DFT results

Crystal & Symmetry & Functional & Result \\
\hline
titanium vanadium sulfide (TiV2S6) & C2/m, #12 & r²SCAN+rVV10 & volume of the unit cell 335.7 Å³; number of atoms in the cell 18 \\
monoclinic bismuth iron molybdate & - & DFT-r2SCAN & unit-cell volume 995.0 Å³; number of formula units Z 4 \\
GeSi2C3 & C2/m, #12 & PET-OMAD-S (machine-learned potential) & unit-cell volume 278.4 Å³; number of formula units Z 4 \\
LuFe6Sn6 intermetallic & P6/mmm, #191 & DFT-r2SCAN & volume of the unit cell 225.2 Å³; number of atoms in the cell 13 \\
PbNaCs4NS3 & P-1, #2 & DFT-HSE06 & volume of the unit cell (Z = 2) 731.0 Å³ \\
lanthanum aluminum oxide (La4Al3O10) & I4/mmm, #139 & DFT-r2SCAN & cell volume V (34 atoms) 396.1 Å³ \\
BaH2Cu3V2O10 & C2/m & DFT-PBE & volume of the unit cell (Z = 2) 432.2 Å³ \\
rock-salt SrTe & Fm-3m & revTPSS & volume of the conventional unit cell (Z = 4) 299.7 Å³ \\
As4S3Te3 & C2/m, #12 & optB88-vdW & unit cell volume 522.1 Å³; number of atoms in the cell 20 \\
tantalum germanide (TaGe) & Fm-3m, #225 & optB86b-vdW & conventional cell volume 144.5 Å³; number of formula units Z 4 \\
zinc cadmium sulfide (ZnCdS2) & I-42d, #122 & vdW-DF & volume of the conventional unit cell (16 atoms) 393.5 Å³; volume per atom 24.59 Å³ \\
Gd3Si2S8Br & C2/c & DFT-r2SCAN & unit cell volume 1261 Å³; number of formula units Z 4; volume per atom 22.51 Å³ \\
γ-tellurium dioxide & P212121, #19 & r²SCAN+rVV10 & unit cell volume (Z = 4) 190.8 Å³ \\
La4CBiTe & Cmcm, #63 & r²SCAN+rVV10 & cell volume (Z = 4) 851.8 Å³; volume per atom 30.42 Å³ \\
Nb6AlPb & Pmma & DFT-r2SCAN & unit cell volume 622.4 Å³; number of formula units Z 4 \\
ZnScZr2 intermetallic & P4mm, #99 & DFT-r2SCAN & cell volume V (4 atoms) 84.55 Å³; volume per atom 21.14 Å³ \\
Rh3Ir intermetallic & P63/mmc, #194 & PET-OMat-S (machine-learned potential) & conventional cell volume (Z = 2) 113.7 Å³; volume per atom 14.21 Å³ \\
HgBeSe2 & I-42d & r²SCANh & conventional cell volume 355.7 Å³; number of formula units Z 4; volume per atom 22.23 Å³ \\
Zn2NF & I41/amd & DFT (LDA) & cell volume 171.4 Å³; number of formula units Z 4 \\
WAl3 intermetallic & Pmm2, #25 & DFT-PBEsol & volume of the unit cell 60.59 Å³; number of atoms in the cell 4; volume per atom 15.15 Å³ \\
rubidium copper tin telluride (Rb2Cu2SnTe4) & Fmm2, #42 & DFT-HSE06 & unit cell volume (36 atoms) 1162 Å³ \\
NbWO4 & P21 & DFT-r2SCAN & cell volume V (12 atoms) 137.4 Å³ \\
yttrium manganese iron oxide (Y4MnFe3O12) & P21/c, #14 & DFT-r2SCAN & unit cell volume (40 atoms) 448.8 Å³ \\
HfIn5 & Cmmm & DFT-r2SCAN & unit cell volume (12 atoms) 282.1 Å³; volume per atom 23.50 Å³ \\
LiAg2 intermetallic & P2/m, #10 & DFT (LDA) & volume of the unit cell 90.03 Å³; number of formula units Z 2; volume per atom 15.00 Å³ \\
CuLiPb2S2F2 & P-4m2, #115 & DFT-HSE06 & cell volume (8 atoms) 138.9 Å³; volume per atom 17.36 Å³ \\
face-centered cubic titanium & - & PET-MAD-S 1.6 (machine-learned potential) & volume of the conventional unit cell 70.92 Å³; number of atoms in the cell 4 \\
Sn3GeO8 & I-42m & rigid-ion Morse (force field) & unit cell volume 269.6 Å³; number of formula units Z 2; volume per atom 11.23 Å³ \\
BiCaS2I & C2/m, #12 & r²SCAN+rVV10 & volume of the conventional unit cell 574.6 Å³; number of formula units Z 4 \\
titanium vanadium tungsten silicide (Ti3VWSi3) & P6322, #182 & DFT-r2SCAN & volume of the unit cell (16 atoms) 234.8 Å³; volume per atom 14.68 Å³ \\
orthorhombic bismuth manganite & - & DFT-r2SCAN & unit-cell volume (20 atoms) 237.4 Å³; volume per atom 11.87 Å³ \\
Al4Ga4N7Sb & Cm, #8 & PET-OMat-S (machine-learned potential) & unit cell volume (32 atoms) 413.6 Å³ \\